B2 ScPt (No. 221) | GGA-PBE | conventional cell volume 36.01 Å³ | number of formula units Z 1 | volume per atom 18.00 Å³
Sn2CGe (P3m1) | GGA-PBEsol | conventional cell volume 173.8 Å³ | number of atoms in the cell 8
In₂Al₂P₂SbAs (No. 6) | SevenNet-l3i5 (machine-learned potential) | conventional cell volume 212.3 Å³ | number of formula units Z 1 | volume per atom 26.54 Å³
Mn₅Ir₂PtN (No. 123) | r²SCAN | conventional cell volume 116.7 Å³ | number of atoms in the cell 9 | volume per atom 12.97 Å³
LuAgS2 (R3m) | r²SCAN | conventional cell volume (hexagonal axes) 270.8 Å³ | number of atoms in the cell 12
Ti₃TcZn₂ (No. 123) | r²SCAN | conventional cell volume (Z = 1) 91.20 Å³
HgSiN2 (P3m1) | PET-OMat-S (machine-learned potential) | conventional cell volume 51.01 Å³ | number of atoms in the cell 4
ZrTiSi₂ (No. 47) | optB88-vdW | conventional cell volume (4 atoms) 66.83 Å³
Cd₄ZnSe₄S (No. 8) | PET-OMAD-S (machine-learned potential) | conventional cell volume (20 atoms) 522.3 Å³
SnPbC₃Si₃ (No. 6) | optB88-vdW | conventional cell volume (Z = 1) 131.9 Å³
La₂Pd₂In (No. 127) | CHGNet 0.3.0 (machine-learned potential) | conventional cell volume 253.2 Å³ | number of atoms in the cell 10
Y₃PTe₂ (No. 164) | vdW-DF3-opt2 | conventional cell volume 158.8 Å³ | number of atoms in the cell 6
IrTaO₄ (No. 109) | r2SCANh | conventional cell volume 270.7 Å³ | number of atoms in the cell 24
La₂Ir₄InGe₃ (No. 115) | r²SCAN | conventional cell volume (10 atoms) 193.9 Å³
AuInHfO5 (P21) | r2SCAN+rVV10 | conventional cell volume (32 atoms) 398.1 Å³
Sb2Se2Te (R3m) | PET-OMat-S+D3(BJ) (machine-learned potential) | conventional cell volume (hexagonal axes) 421.7 Å³ | number of formula units Z 3